First-principles data

r2SCAN meta-GGA run on Cu8Ge (I4/mmm) finished: maximum ρλ over the transport axes = 9.67 ×10⁻¹⁶ Ω m²
r2SCAN meta-GGA run on Ca2Pt3Zn (R-3m, #166) finished: wavelength of the dip in reflectivity = 510 nm, reflectance at the local minimum of the reflection spectrum = 47 %
HSE06+D3 run on Be2AuAlTe4 (I-42m, #121) finished: computed Eg = 1.95 eV
r2SCAN with HSE06 band edges run on K2Sn(NH2)6 (R-3, #148), point defect Al_{Sn}, in equilibrium with the phases into which the crystal would decompose finished: formation energy in the +1 charge state with the Fermi level at the valence band maximum = 0.48 eV, formation energy in the 0 charge state with the Fermi level at the valence band maximum = 1.85 eV, formation energy in the -1 charge state with the Fermi level at the valence band maximum = 4.27 eV
r2SCAN meta-GGA run on CaCo2GeSi (I4mm, #107) finished: atomic volume = 15.3 Å3/atom
r2SCAN meta-GGA run on BaMgIn11 (C2/m, #12) finished: intensity reflection coefficient at 450 nm = 83 %, intensity reflection coefficient at 550 nm = 82 %, intensity reflection coefficient at 633 nm = 82 %, intensity reflection coefficient at 650 nm = 82 %
r2SCAN meta-GGA run on Na4TaN3 (Ibca) finished: shortest Ta–N distance = 1.92 Å, shortest Na–N distance = 2.35 Å
r2SCAN+D3(BJ) run on IBr (Cmcm, #63) (remark: without LO-TO splitting) finished: highest phonon wavenumber at q = 0 (without LO–TO splitting) = 183 cm^-1